Simulation summary

Compound; Space group; Method; Result
KNa2P; Pmmn; r²SCAN+rVV10; "hole mass (along a) 0.66 m_e; hole mass (along b) 3.0 m_e; hole mass (along c) 6.4 m_e"
AgPb4O4Cl; P4/n, #85; r²SCAN+rVV10; "hole mass (in the ab plane) 2.1 m_e; hole mass (along c) 0.40 m_e"